Calculated properties

| compound | symmetry | theory | Zn 3d orbital occupancy per atom | occupied Zn 3d band center relative to the valence band maximum [eV] | O 2p orbital occupancy per atom | occupied O 2p band center relative to the valence band maximum [eV] |
|---|---|---|---|---|---|---|
| MgZnO2 | R-3m | r2SCAN meta-GGA | 9.9 | -4.38 | 5.5 | -2.45 |